{"formula": "CuGa3Cr8Se16", "sg": "P-4m2, no. 115", "xc": "DFT-r2SCAN", "energy above hull [meV/atom]": 16, "cohesive energy [eV/atom]": 3.66, "states at Fermi level [per eV per atom]": 0.24, "unenhanced Sommerfeld coefficient [mJ/(mol K²)]": 16.0, "density [g/cm³]": 5.48}
{"formula": "Y3ZnSn3", "sg": "C2/m", "xc": "DFT-r2SCAN", "energy above hull [meV/atom]": 44, "cohesive energy [eV/atom]": 4.11, "states at Fermi level [per eV per atom]": 0.47, "unenhanced Sommerfeld coefficient [mJ/(mol K²)]": 7.77, "density [g/cm³]": 6.42, "formation energy with spin-orbit coupling [eV/atom]": -0.739}